## ZnCu2SiTe2Se2 in Fmm2
r2SCAN meta-GGA results
average Bader volume of Cu: 15.9 Å^3
average Bader volume of Zn: 16.2 Å^3
average Bader volume of Si: 13.5 Å^3
average Bader volume of Te: 34.9 Å^3
average Bader volume of Se: 29.6 Å^3